r2SCAN+rVV10 run on KZnScTe3 (Cmcm) finished: tellurium 5s occupation number per atom = 1.8, DOS-weighted average of E − E_VBM over occupied Te 5s states = -10.89 eV, tellurium 5p occupation number per atom = 4.9, DOS-weighted average of E − E_VBM over occupied Te 5p states = -2.27 eV
r2SCAN run on monoclinic Sb2P5O16 (Pc) finished: oxygen 2p occupation number per atom = 4.9, DOS-weighted average of E − E_VBM over occupied O 2p states = -4.51 eV
r2SCAN run on V7Mo (R-3m) finished: vanadium 3d occupation number per atom = 4.0, occupied V 3d band center relative to the Fermi level = -1.40 eV, molybdenum 4d occupation number per atom = 5.5, occupied Mo 4d band center relative to the Fermi level = -2.28 eV
r2SCAN run on Hf2V3Rh (R-3m) finished: hafnium 5d occupation number per atom = 3.1, occupied Hf 5d band center relative to the Fermi level = -1.68 eV, vanadium 3d occupation number per atom = 3.9, occupied V 3d band center relative to the Fermi level = -1.40 eV, rhodium 4d occupation number per atom = 8.2, occupied Rh 4d band center relative to the Fermi level = -3.58 eV
r2SCAN run on tetragonal Ba5Ge3F (I4/mcm) finished: barium 5p occupation number per atom = 6.0, occupied Ba 5p band center relative to the Fermi level = -13.85 eV, germanium 4s occupation number per atom = 1.7, occupied Ge 4s band center relative to the Fermi level = -7.20 eV, germanium 4p occupation number per atom = 3.9, occupied Ge 4p band center relative to the Fermi level = -0.97 eV
r2SCAN+rVV10 run on trigonal Cs3MgCd2Cl9 (P-3m1) finished: cesium 5p occupation number per atom = 6.0, DOS-weighted average of E − E_VBM over occupied Cs 5p states = -5.65 eV, cadmium 4d occupation number per atom = 10, DOS-weighted average of E − E_VBM over occupied Cd 4d states = -6.57 eV, chlorine 3p occupation number per atom = 5.7, DOS-weighted average of E − E_VBM over occupied Cl 3p states = -1.10 eV
r2SCAN+rVV10 run on monoclinic C40H32N2O2 (C2) finished: nitrogen 2p occupation number per atom = 3.6, DOS-weighted average of E − E_VBM over occupied N 2p states = -4.62 eV
r2SCAN+rVV10 run on monoclinic NpH2F4 (P2/m) finished: fluorine 2p occupation number per atom = 5.4, DOS-weighted average of E − E_VBM over occupied F 2p states = -4.27 eV
r2SCAN run on fcc Fe finished: iron 3d occupation number per atom = 6.7, occupied Fe 3d band center relative to the Fermi level = -2.84 eV
r2SCAN run on MoNiIr (Imm2) finished: molybdenum 4d occupation number per atom = 5.2, occupied Mo 4d band center relative to the Fermi level = -3.11 eV, nickel 3d occupation number per atom = 8.8, occupied Ni 3d band center relative to the Fermi level = -1.85 eV, iridium 5d occupation number per atom = 7.9, occupied Ir 5d band center relative to the Fermi level = -3.54 eV
r2SCAN run on tetragonal HfNbN (P4/nmm) finished: hafnium 5d occupation number per atom = 2.4, occupied Hf 5d band center relative to the Fermi level = -3.74 eV, niobium 4d occupation number per atom = 4.2, occupied Nb 4d band center relative to the Fermi level = -1.95 eV, nitrogen 2p occupation number per atom = 4.1, occupied N 2p band center relative to the Fermi level = -5.37 eV
r2SCAN run on monoclinic BaPd3Sb2 (C2/m) finished: barium 5p occupation number per atom = 6.0, occupied Ba 5p band center relative to the Fermi level = -13.78 eV, palladium 4d occupation number per atom = 9.4, occupied Pd 4d band center relative to the Fermi level = -2.95 eV, antimony 5s occupation number per atom = 1.6, occupied Sb 5s band center relative to the Fermi level = -9.76 eV
r2SCAN run on tetragonal ScGa (P4/mmm) finished: scandium 3d occupation number per atom = 1.9, occupied Sc 3d band center relative to the Fermi level = -1.88 eV, gallium 4s occupation number per atom = 1.2, occupied Ga 4s band center relative to the Fermi level = -6.65 eV, gallium 4p occupation number per atom = 2.4, occupied Ga 4p band center relative to the Fermi level = -2.65 eV
r2SCAN run on trigonal NaTlRuF6 (P312) finished: thallium 6s occupation number per atom = 1.9, DOS-weighted average of E − E_VBM over occupied Tl 6s states = -3.19 eV, thallium 6p occupation number per atom = 0.3, DOS-weighted average of E − E_VBM over occupied Tl 6p states = -5.06 eV, ruthenium 4d occupation number per atom = 5.6, DOS-weighted average of E − E_VBM over occupied Ru 4d states = -4.13 eV
r2SCAN run on tetragonal La4Y4Sc (I4/mmm) finished: lanthanum 5d occupation number per atom = 2.5, occupied La 5d band center relative to the Fermi level = -1.00 eV, lanthanum 4f occupation number per atom = 0.1, occupied La 4f band center relative to the Fermi level = -0.59 eV, yttrium 4d occupation number per atom = 1.9, occupied Y 4d band center relative to the Fermi level = -0.87 eV
r2SCAN run on orthorhombic ScZnGe (Pnma) finished: germanium 4p occupation number per atom = 3.7, occupied Ge 4p band center relative to the Fermi level = -3.38 eV